PBEsol with the coupling to phonons gives Ba<sub>2</sub>HgPd [Amm2] a Sommerfeld coefficient of 11.17 mJ/(mol K²).
r2SCAN+U+V predicts that F<sub>3</sub>RbV [P6<sub>3</sub>/mmc] (element: V) has an average linear-response Hubbard U (r2SCAN) of 5.64 eV and a mean linear-response V (metal–ligand, r2SCAN) of 1.49 eV.